r2SCAN predicts that the Pd_In defect (6-fold site) in Pt₂In₃ (P3̄m1, trigonal) (1 out of 18) has a density of states N(E) averaged over approximately EF ± 0.4 eV of 0.274 states/eV per atom.